DFT results

Pd6FeCr in P4/mmm was studied in DFT (r2SCAN), where its E above hull equals 16 meV atom⁻¹, its atomisation energy per atom equals 4.24 eV/atom, its DOS at the Fermi level equals 0.93 per eV per atom, its Sommerfeld constant without mass enhancement equals 17.52 mJ/(mol K²) and its mass per unit volume equals 10.61 g cm⁻³.
Within DFT (r2SCAN), Zn3Sr4Si in Pmm2 is found to have an E above hull of 35 meV atom⁻¹, an atomisation energy per atom of 2.31 eV/atom, a DOS at the Fermi level of 0.64 per eV per atom, a Sommerfeld constant without mass enhancement of 12.08 mJ/(mol K²) and a mass per unit volume of 3.89 g cm⁻³.
AuSb5 in C2/m was studied in r²SCAN+rVV10, where its E above hull equals 51 meV atom⁻¹, its atomisation energy per atom equals 2.94 eV/atom, its DOS at the Fermi level equals 0.42 per eV per atom, its Sommerfeld constant without mass enhancement equals 5.94 mJ/(mol K²), its mass per unit volume equals 8.34 g cm⁻³ and its SOC-corrected formation energy equals 0.025 eV/atom.
Ga2RuHf2 in P4/mbm was studied in DFT (r2SCAN), where its E above hull equals 45 meV atom⁻¹, its atomisation energy per atom equals 5.56 eV/atom, its DOS at the Fermi level equals 0.34 per eV per atom, its Sommerfeld constant without mass enhancement equals 3.95 mJ/(mol K²), its mass per unit volume equals 11.69 g cm⁻³ and its SOC-corrected formation energy equals -0.620 eV/atom.